{"compound": "PtSSi", "space_group": "P2₁3", "system": "temperature: 300", "method": "DFT (r2SCAN)", "direction-averaged phonon thermal conductivity of the isotopically pure crystal at 300 K from the Boltzmann transport equation with r2SCAN [W m-1 K-1]": 44.22, "coherence fraction κC/(κP + κC) at 300 K from r2SCAN BTE calculations [%]": 0.0, "r2SCAN BTE 4ph share of heat-carrying phonon scattering at T = 300 K [%]": 4}
{"compound": "zinc gallium sulfide", "space_group": "P4̄2m", "method": "DFT (r2SCAN)", "direction-averaged phonon thermal conductivity of the isotopically pure crystal at 300 K from the Boltzmann transport equation with r2SCAN [W m-1 K-1]": 16.60, "r2SCAN BTE 4ph share of heat-carrying phonon scattering at T = 300 K [%]": 7}
{"compound": "trigonal lanthanum scandium borate", "method": "DFT (r2SCAN)", "direction-averaged phonon thermal conductivity of the isotopically pure crystal at 300 K from the Boltzmann transport equation with r2SCAN [W m-1 K-1]": 2.75, "r2SCAN BTE 4ph share of heat-carrying phonon scattering at T = 300 K [%]": 29}